Crystal  Symmetry  Functional  Minimum over directions of the r2SCAN phonon-limited resistivity ρ at room temperature [μΩ·cm]  Resistivity ratio of the least conductive to the most conductive direction at the r2SCAN level  ρ_ph(77 K) from Ziman's formula with r2SCAN [μΩ·cm]  r2SCAN relative temperature coefficient of the electron-phonon resistivity, d(ln ρ)/dT, at room temperature [% per K]  Drude relaxation time at room temperature [fs]  Unscreened plasma frequency ω_p from the r²SCAN functional [eV]
Er2Hg3Ga  P3m1  r2SCAN meta-GGA  68.80  1.05  16.05  0.339  7.7  3.02